Calculations on CdCu₂Se₂SnTe₂ [Fmm2, #42] with r2SCAN+rVV10 yield a phonon entropy at 50 K of 60.8 J/(mol K), a phonon entropy at 100 K of 143.2 J/(mol K), a phonon entropy at 200 K of 261.6 J/(mol K), a phonon entropy at 298 K of 336.8 J/(mol K), a phonon entropy at 600 K of 473.6 J/(mol K) and a phonon entropy at 1000 K of 575.2 J/(mol K). With PBEsol+DMFT, we obtain for Nb3VN5 [Cm] an electronic heat capacity coefficient of 12.042 mJ/(mol K²). Calculations on Ag₃IrSc₄ [R3̄m, #166] with r2SCAN yield an energy above the convex hull of 6 meV atom⁻¹, a cohesive energy of 4.48 eV atom⁻¹, a total density of states (TDOS) at EF of 0.71 per eV per atom, a band-structure Sommerfeld coefficient γ_band of 13.44 mJ/(mol K²), a ρ of 7.61 g/cm3 and an E_form (SOC) of -0.500 eV atom⁻¹. With r2SCAN+rVV10, we obtain for Pb2GeSbS5 [Cmc21] an energy above the convex hull of 58 meV atom⁻¹, a cohesive energy of 3.62 eV atom⁻¹, a total density of states (TDOS) at EF of 0.11 per eV per atom, a band-structure Sommerfeld coefficient γ_band of 2.34 mJ/(mol K²), a ρ of 5.92 g/cm3 and an E_form (SOC) of -0.403 eV atom⁻¹. Calculations on sarcopside-type Ni3(PO4)2 [P21/c] with r2SCAN+U yield a phonon entropy at 50 K of 8 J/(mol K), a phonon entropy at 100 K of 40 J/(mol K), a phonon entropy at 200 K of 125 J/(mol K), a phonon entropy at 298 K of 202 J/(mol K), a phonon entropy at 600 K of 378 J/(mol K) and a phonon entropy at 1000 K of 530 J/(mol K). With r2SCAN, we obtain for Co₄HfZr₃ [Pmmm, #47] an energy above the convex hull of 2 meV atom⁻¹, a cohesive energy of 5.63 eV atom⁻¹, a total density of states (TDOS) at EF of 0.50 per eV per atom, a band-structure Sommerfeld coefficient γ_band of 9.44 mJ/(mol K²), a ρ of 8.72 g/cm3 and an E_form (SOC) of -0.343 eV atom⁻¹. With r2SCAN, we obtain for amorphous FeP (atomic ratio Fe:P = 80:20) (remark: a learned potential made the glass) a vibrational entropy S_vib at 300 K of 3.40 k_B per atom and a vibrational zero-point energy of 39.8 meV atom⁻¹. Calculations on Cr₂Mn₁₀Y [Cmcm, #63] with r2SCAN yield an energy above the convex hull of 82 meV atom⁻¹, a cohesive energy of 3.29 eV atom⁻¹, a total density of states (TDOS) at EF of 0.66 per eV per atom, a band-structure Sommerfeld coefficient γ_band of 20.3 mJ/(mol K²) and a ρ of 5.87 g/cm3. Calculations on HoN₈Na₄Np₃ [C2/m, #12] with r2SCAN (remark: 4f levels left out) yield an energy above the convex hull of 0.0 meV atom⁻¹, a total density of states (TDOS) at EF of 0.04 per eV per atom, a band-structure Sommerfeld coefficient γ_band of 1.6 mJ/(mol K²), a ρ of 7.74 g/cm3 and a total magnetic moment μ_tot excluding 4f electrons of 2 μB per formula unit. Calculations on NPd₂Ta₄ [Fd3̄m, #227] with r2SCAN yield an energy above the convex hull of 40 meV atom⁻¹, a cohesive energy of 7.02 eV atom⁻¹, a total density of states (TDOS) at EF of 0.53 per eV per atom, a band-structure Sommerfeld coefficient γ_band of 8.68 mJ/(mol K²), a ρ of 15.01 g/cm3 and an E_form (SOC) of -0.620 eV atom⁻¹. With r2SCAN, we obtain for Ca₃InPt₈ [R3m, #160] an energy above the convex hull of 12 meV atom⁻¹, a cohesive energy of 5.40 eV atom⁻¹, a total density of states (TDOS) at EF of 0.45 per eV per atom, a band-structure Sommerfeld coefficient γ_band of 12.6 mJ/(mol K²), a ρ of 13.47 g/cm3 and an E_form (SOC) of -0.859 eV atom⁻¹. With r2SCAN+rVV10, harmonic, we obtain for HgSb₄Sn₂Zn [I4̄, #82] an upper bound over lower bound of the lowest forbidden phonon frequency range (DFT-r2SCAN, 1 if there is none) of 1.08, a DFT-r2SCAN zero point energy of 21.8 meV atom⁻¹ and a r2SCAN vibrational entropy at 298 K of 354.4 J/(mol K).